Task: estimate the r²SCAN result for Y$_{2}$RuZn$_{3}$ in #166.
Answer: D(E$_{F}$) 0.53 per eV per atom

Task: estimate the HSE result for Sr$_{2}$Sc$_{2}$O$_{5}$ in #64.
Answer: calculated band gap 4.90 eV

Task: estimate the r²SCAN with HSE06 band edges result for F-site O in Li$_{2}$HfF$_{6}$ in #162 (in the growth limit that most favours this defect).
Answer: formation energy at the VBM for charge state +3 -1.05 eV, formation energy at the VBM for charge state +2 -1.30 eV, formation energy at the VBM for charge state 0 2.05 eV and formation energy at the VBM for charge state -1 6.49 eV

Task: estimate the r²SCAN+rVV10 result for P-62m NaO(0001) on P21/m V2O5(001).
Answer: ideal work of separation 0.886 J/m2, minimum interfacial distance 2.23 Å and interface dipole potential -3.73 eV

Q: What does r²SCAN give for Y5Ni2Al in I4/mcm?
A: The formation enthalpy is -0.30 eV atom⁻¹.

Q: What does OFR2 give for Na$_{6}$S$_{2}$Se in #139?
A: The electron effective mass m* is 0.28 m0.

Task: estimate the GGA-PBEsol result for TaW$_{2}$ in #194.
Answer: formation enthalpy 0.10 eV atom⁻¹

Task: estimate the Boltzmann equation in PET-OMat, on a structure that the potential relaxed and DFT didn't result for beta-VTeO$_{4}$ (temperature: 300).
Answer: average phonon linewidth-to-frequency ratio at 300 K from the Boltzmann transport equation with a machine-learned interatomic potential 2.31 %, proportion of lattice thermal conductivity due to interband phonon tunnelling at 300 K (Boltzmann transport, machine-learned interatomic potential) 11.94 %, four-phonon scattering fraction for heat-carrying phonons at 300 K (BTE, MLIP) 8.5 % and κ-weighted median phonon MFP (MLIP, BTE, 300 K) 15.9 nm

Task: estimate the r²SCAN result for Ca2AlVO6 in P21/c.
Answer: principal component of the electric field gradient at the calcium site -1.78 ×10²¹ V/m², EFG asymmetry (Ca) 0.84, size of the Ca NMR quadrupolar coupling C$_{Q}$ 1.76 MHz, highest pure quadrupole resonance frequency of calcium 0.349 MHz, principal component of the electric field gradient at the aluminum site 0.083 ×10²¹ V/m² and EFG asymmetry (Al) 0.79

Task: estimate the PBEsol+SOC result for CuTe in #136.
Answer: density of states within about 0.2 eV of the Fermi energy 0.749 states/eV per atom

Task: estimate the r²SCAN result for TaRu$_{2}$Zn in #225.
Answer: total magnetic moment per atom 0.00 μ_B/atom

Q: What does r²SCAN give for AgSb$_{2}$S$_{4}$ in #15?
A: The ρλ product along the least favorable axis is 103 ×10⁻¹⁶ Ω m².

Q: What does r²SCAN+rVV10 give for a-C$_{20}$H$_{26}$N$_{31}$Si$_{23}$ (density 2.621 g/cm³) (remark: a learned potential made the glass; this method failed its lab check; its conductivities tend to be low)?
A: The κ$_{AF}$(600 K) is 1.47 W/(m K).

Task: estimate the r²SCAN+U result for Cu$_{2}$MgHfO$_{4}$ in #10.
Answer: mean atomic volume 12.5 Å^3/atom

Task: estimate the GGA-PBEsol result for Ir$_{4}$Ni in #12 (8 GPa).
Answer: density of states within about 0.4 eV of the Fermi energy 1.105 states/eV per atom

Q: What does r²SCAN+rVV10 give for K4AuOCl in Cmcm?
A: The average Bader charge of K is 0.80 e, the average Bader charge of Au is -0.82 e, the average Bader charge of O is -1.48 e and the average Bader charge of Cl is -0.88 e.

Task: estimate the r²SCAN result for Eu$_{3}$TaO$_{6}$ in #148.
Answer: ħω_p 0.34 eV, root-mean-square Fermi velocity 0.22 ×10⁵ m/s, interconnect figure of merit ρλ 103 ×10⁻¹⁶ Ω m², minimum plasma energy ħω_p 0.27 eV, plasma frequency along the direction where it is highest 0.37 eV and ρ$_{0λ}$ along the best axis 90.1 ×10⁻¹⁶ Ω m²

Q: What does HSE give for ordered Na$_{0.5}$Li$_{0.5}$NbO$_{2}$ in #164?
A: The calculated band gap is 2.36 eV.

Q: What does r²SCAN+rVV10 give for Bi$_{3}$SnS$_{6}$ in #11?
A: The energy above the convex hull is 103 meV per atom, the cohesive energy of the solid is 3.32 eV atom⁻¹, the theoretical density is 6.05 g/cm³ and the ΔE$_{f}$ with SOC is -0.271 eV atom⁻¹.

Task: estimate the r²SCAN+SOC result for CsMgAlF6 in Imma.
Answer: VB spin splitting 0.00 meV, valence-band spin-splitting coefficient α 0.00 eV Å, conduction band spin-splitting energy 0.00 meV and linear spin-splitting coefficient of the conduction band 0.00 eV Å

Q: What does Boltzmann equation in PET-OMat, on a structure that the potential relaxed and DFT didn't give for MgVO$_{2}$ in #166 (temperature: 300)?
A: The average κ$_{L}$ at 300 K (MLIP, BTE) is 23.19 W/(m K), the MLIP-BTE lattice thermal conductivity κ$_{L}$ in the best-conducting direction at 300 K is 25.12 W/(m K), the min. principal κ$_{L}$ (300 K, BTE, MLIP) is 19.33 W/(m K), the max-to-min anisotropy ratio of the phonon thermal conductivity at 300 K from BTE calculations with a machine-learned force field is 1.30, the mean lattice contribution to the thermal conductivity at 300 K with all elements monoisotopic (Boltzmann equation, machine-learnt potential) is 24.28 W/(m K) and the average phonon linewidth-to-frequency ratio at 300 K from the Boltzmann transport equation with a machine-learned interatomic potential is 0.85 %.

Q: What does r²SCAN+rVV10 give for P2$_{1}$/m HfTe$_{3}$(001) grown on I4/m Ga$_{2}$Te$_{5}$(121) (remark: this method failed a lab check: work of separation)?
A: The ideal work of separation is 0.27 J/m2.

Task: estimate the r²SCAN result for ordered MgS$_{0.25}$Se$_{0.5}$Te$_{0.25}$ in #115 (+1.6% uniaxial deformation along [110]).
Answer: mean transverse normal strain -0.639 %

Task: estimate the r²SCAN shifted to the HSE06 gap result for Dy2CF2 in P-3m1.
Answer: n$_{o}$(589 nm) 3.50 and n (E ∥ c, λ = 589 nm) 2.55